1. Pd9In2Sn (#123): r²SCAN number of 4d electrons per palladium atom in filled states 9.4, Pd 4d-band center vs. E_F (occupied states) -2.52 eV, number of 5s electrons per indium atom in filled states 1.1, In 5s-band center vs. E_F (occupied states) -5.91 eV, number of 5p electrons per indium atom in filled states 1.9, In 5p-band center vs. E_F (occupied states) -3.60 eV
2. Zr4TaN4 (I4/m): r²SCAN formation energy per atom -1.66 eV/atom
3. beta-Si3N4 (#176), H(i)–Ge(Si) center: HSE (remark: some electrons of Ge_Si–H_i(-3) may be the host's own) (-1/-3) level relative to the valence band maximum 5.52 eV, (-1/-3) level's depth below the conduction band minimum 0.26 eV
4. MnS(0001) slab (#164): r2SCAN+rVV10 E_vac − E_VBM 5.54 eV
5. Cd4Zn3S6Se (#160), +0.5% biaxial strain in the (0001) plane: HSE lowest zone-centre optic mode frequency (negative when imaginary) 25.87 cm^-1
6. Ti2Mn2IrPtAl2 (P-4m2): r²SCAN formation energy per atom -0.73 eV/atom
7. NaI3O8 (P-4), at 300 K: r²SCAN phononic part of the thermal conductivity for heat flow along the crystallographic a axis 0.91 W m⁻¹ K⁻¹, κ_L along b 0.91 W m⁻¹ K⁻¹, c-axis lattice thermal conductivity 0.77 W m⁻¹ K⁻¹
8. InGaZnO4 (#10), Sn(Ga)–N(O) center, an ordered alloy: HSE (remark: shallow levels aren't counted) minimum stable charge 0 e
9. Lu2ReC2 (#62): r²SCAN (ρλ)_max (worst transport axis) 33.0 ×10⁻¹⁶ Ω m²
10. C20H24N2O14Rb2(1-11) slab (#2), terminated by H (out of HO2), with O (out of HO), a half layer of H, HO, H (out of HO), 2 O (out of HO2) and H beneath: r2SCAN+rVV10 empty surface state depth below E_C 0.11 eV, isotropic surface stress f (tensile positive) 0.2 N/m
11. Ti2MnIn (#123), at 8 GPa: r²SCAN relative volume variation -5.045 %
12. fcc Ru: r²SCAN unscreened intraband plasma energy 10.77 eV, position of the lowest plasmon resonance 10.15 eV, −ε_1/ε_2 at 633 nm 0.46, opaque-surface solar absorptance α_sol 20 %, daylight transmittance of a 10 nm film 7 %, interband ε_2 averaged over 800–2500 nm 48
13. SrCo2In9 (P6/mmm): r²SCAN lightness (L*) 82, CIE 1976 a* coordinate 1, colour coordinate b* -3, metric chroma C*_ab 3
14. LuCoC (#131): r²SCAN modulus of rigidity 72.7 GPa, elastic modulus 187 GPa, Poisson's coefficient ν 0.28, crystallographic density D_x 9.55 g/cm³, hydrostatic bulk modulus 141 GPa, universal anisotropy index A^U 1.2
15. CrV3S6 (#182): r²SCAN principal EFG component V_zz at the Cr site -1.97 ×10²¹ V/m², asymmetry parameter η of the Cr EFG tensor 0.00, size of the Cr NMR quadrupolar coupling C_Q 7.16 MHz, Cr NQR frequency ν_NQR (highest line) 3.58 MHz, principal EFG component V_zz at the S site 2.94 ×10²¹ V/m², asymmetry parameter η of the S EFG tensor 0.50
16. K2NaCrCl6 (Fm-3m): r2SCAN+U+rVV10 MFA critical temperature T_c 3.4 K, Weiss constant θ -10 K, magnon bandwidth 1.2 meV, speed of the fastest magnons 0.89 km s⁻¹
17. Zr8FeGa2 (#12): r²SCAN average QTAIM atomic volume of Zr 19.4 Å3, average QTAIM atomic volume of Fe 23.0 Å3, average QTAIM atomic volume of Ga 24.8 Å3
18. MgNi4B (#191): r²SCAN (ρλ)_max (worst transport axis) 15.8 ×10⁻¹⁶ Ω m²
19. Ca2Sb2O7 (#227): r²SCAN r2SCAN-calculated gap in the absence of spin-orbit effects 0.56 eV; vs experiment: Ca2Sb2O7 (Imma): band gap 3.6 eV (powder)
20. Ho6Zn23 (#225): r²SCAN average Ho Bader charge 1.36 e, average Zn Bader charge -0.35 e
21. Ag2MnSnSe4 (Pmn21): r2SCAN+rVV10 m*_DOS (electrons) 0.14 mₑ, effective density of states in the conduction band at 300 K 1.4e+18 cm^-3, energy separation to the next conduction band of the same spin 0.75 eV, hole effective mass m_h* 0.96 mₑ, hole DOS mass m_dh 1.6 mₑ, VB effective density of states at 300 K 4.9e+19 cm^-3
22. LiGeF5 (#15): r²SCAN number of 4s electrons per germanium atom in filled states 0.5, mean energy of the filled germanium 4s states measured from the valence band edge -6.93 eV, number of 4p electrons per germanium atom in filled states 0.7, mean energy of the filled germanium 4p states measured from the valence band edge -3.92 eV, number of 2p electrons per fluorine atom in filled states 5.6, mean energy of the filled fluorine 2p states measured from the valence band edge -1.74 eV
23. Ba3Si2B6O16 (#2): r²SCAN formation energy per atom -2.97 eV/atom
24. Ba2InReO6 (#225): r²SCAN DOS at the Fermi level (SOC included) 0.41 per eV per atom
25. ordered CsRbTe0.5S0.5Se2 (#8): HSE formation energy per atom -0.90 eV/atom
26. TlSe-type In0.5Ga0.5Te (#140), Rh(In), 1 in 8: r²SCAN total spin magnetic moment of the cell 2 μ_B, largest local magnetic moment (spin contribution) 1.663 μ_B
27. RuCo2Ga (#225), on the lattice of FeCo2Ga: r²SCAN (remark: without LO-TO splitting) maximum zone-center phonon frequency (no LO-TO splitting) 285 cm^-1
28. Cs2Sn2O3 (#62): AMSET without the carriers' screening of phonons (r2SCAN's bands fitted to HSE06's, with spin-orbit coupling) relative contribution of polar optical phonons to electron scattering in the pure crystal at 900 K 94 %, AMSET n-type PF_best/PF_worst at 900 K and the optimal doping for the best axis 3.4, maximum n-type power factor along the best axis at 900 K (AMSET) 4.4 μW/(cm K²), electrical conductivity σ calculated with AMSET for 10¹⁹ cm⁻³ electron doping at 900 K 1 S/cm, electron drift mobility μ computed using AMSET at a carrier density of 10¹⁹ cm⁻³ and 900 K 1 cm²/Vs
29. CuAlTe2 (#122), Cu 2p core level, reference: copper, in space group 225: r²SCAN core-level binding energy referenced to the VBM 932.64 eV, core-level shift -0.06 eV, initial-state shift -1.14 eV, screening contribution to the core-level shift 1.08 eV
30. Sc2NiPd (#225): r²SCAN volume 16.8 Å3/atom
31. ordered Hg0.8Zn0.2Se0.2Te0.8 (#160): PET-OMAD-S (machine-learned potential) C44 11.05 GPa, Poisson's ratio (Hill) 0.365, longitudinal sound speed in the polycrystalline material 2.826 km s⁻¹, isotropic aggregate V_S 1.304 km s⁻¹, Debye temperature derived from elastic moduli 137.6 K
32. PtRh2S4 (#227): r²SCAN electronic DOS at the Fermi energy 0.53 per eV per atom